Computed values

| crystal | space group | functional | electron mass (along b) [m_e] | electron mass (at 14° from the normal to the ab plane) [m_e] | electron mass (at 14° from a) [m_e] |
|---|---|---|---|---|---|
| Pr3CCl5 | C2/c | r2SCAN+rVV10 | 2.1 | 4.9 | 10 |